Formula, Symmetry, Functional, Result
Cd6Cu, R-3, SevenNet-l3i5 (machine-learned potential), "unit cell volume (hexagonal axes, 21 atoms) 434.3 Å³"
KYSSe, R3m, DFT (PBEsol), "unit cell volume (hexagonal axes, 12 atoms) 318.7 Å³"
Sc2Os3Al, P63/mmc, r2SCAN meta-GGA, unit cell volume (12 atoms) 197.6 Å³
Ti4TcO10, I4_1/a, r2SCAN meta-GGA, unit cell volume (60 atoms) 695.4 Å³; volume per atom 11.59 Å³
LaIr2SnAs, P4/nmm, r2SCAN meta-GGA, unit cell volume 204.9 Å³; number of atoms in the cell 10
Ca2AuAs, P2_1/m, r2SCAN meta-GGA, unit cell volume (Z = 2) 197.5 Å³
RbK2CdF5, Immm, r2SCAN meta-GGA, unit cell volume (18 atoms) 339.8 Å³
Cd2AlBiO6, R3, r2SCAN meta-GGA, "unit cell volume (hexagonal axes, 30 atoms) 351.5 Å³"
Mg4AgGa5, P4/mmm, PET-OMat-S (machine-learned potential), unit cell volume (Z = 1) 187.7 Å³; volume per atom 18.77 Å³
α-cobalt sulfate, -, r2SCAN meta-GGA, unit cell volume 266.4 Å³; number of formula units Z 4
KLuAgTe4, P4/nmm, r2SCAN+rVV10, unit cell volume 409.1 Å³; number of atoms in the cell 14
BaPtGe3, I4mm, LAK, unit cell volume (10 atoms) 225.9 Å³